crystal & space group & functional & result \\
\hline
Sc2CrGa3 & P63/mmc, hexagonal & DFT (r2SCAN) & reflectance (450 nm) 50 %; reflectance (550 nm) 49 %; reflectance (633 nm) 53 %; reflectance (650 nm) 54 % \\
BaGa2Ge2 & Cmcm & DFT (r2SCAN) & resistivity times mean free path along worst axis 101 ×10⁻¹⁶ Ω m² \\